{"formula": "Hf2ZrPdCu2Al3", "sg": "Amm2", "xc": "DFT (r2SCAN)", "plasma frequency [eV]": 2.77, "rms Fermi velocity [×10⁵ m/s]": 3.56, "resistivity times mean free path [×10⁻¹⁶ Ω m²]": 24.0, "lowest plasma frequency [eV]": 1.93, "highest plasma frequency [eV]": 3.89, "resistivity times mean free path along best axis [×10⁻¹⁶ Ω m²]": 13.2}
{"formula": "film of Nb(110) on K-terminated cubic perovskite-type KMgF3(001)", "xc": "r2SCAN+rVV10", "remark": "the interface didn't stay intact; this method failed a lab check: a work of adhesion's change between two substrates", "work of separation [J/m²]": 0.28, "work of adhesion (at most twice the metal's surface energy) [J/m²]": 0.28, "contact angle [degrees]": 152}
{"formula": "Sr3Al2P4", "sg": "C2/c", "case": "electrons", "xc": "HSE06+SOC", "highest power factor over relaxation time (300 K) [×10¹⁰ W/(m K² s)]": 11, "highest power factor over relaxation time (600 K) [×10¹⁰ W/(m K² s)]": 26, "highest power factor over relaxation time (900 K) [×10¹⁰ W/(m K² s)]": 38}
{"formula": "CaB5O7F3", "sg": "Cmc21", "case": "300 K", "xc": "DFT (r2SCAN)", "frequency below which heat is carried (90%) [cm-1]": 564}
{"formula": "CaP4O11", "sg": "Cmce", "case": "lithium-on-calcium substitution", "xc": "r2SCAN with HSE06 band edges", "remark": "further charges may be stable", "transition level above valence band (0/-1) [eV]": 2.57, "transition level below conduction band (0/-1) [eV]": 4.84}
{"formula": "K2CuC2O6", "sg": "Fdd2", "xc": "DFT (r2SCAN)", "rms displacement along one axis at 298 K (K) [Å]": 0.139, "rms displacement along one axis at 298 K (Cu) [Å]": 0.108, "rms displacement along one axis at 298 K (C) [Å]": 0.122, "rms displacement along one axis at 298 K (O) [Å]": 0.148}
{"formula": "chalcopyrite BeGeN2", "xc": "DFT (r2SCAN)", "shear modulus [GPa]": 155, "Young's modulus [GPa]": 373}
{"formula": "LiVF5·H2O", "sg": "C2", "xc": "r2SCAN+U", "remark": "the magnetic order is undecided", "largest atomic moment [μB]": 0.77, "magnetisation [T]": 0.10, "lead of parallel spins over the best other order [meV per magnetic atom]": 0.0}